Formula & Space group & Method & Result \\
\hline
AgBiZrS$_{4}$ & Imma & r2SCAN & nearest-neighbour Ag–S distance 2.56 Å; nearest-neighbour Zr–S distance 2.56 Å; nearest-neighbour Bi–S distance 2.78 Å \\
CrNiRu3 & P21/m & r2SCAN & nearest-neighbour Ni–Ru distance 2.54 Å; smallest ruthenium–ruthenium separation d$_{min}$ 2.57 Å; nearest-neighbour Cr–Ru distance 2.58 Å \\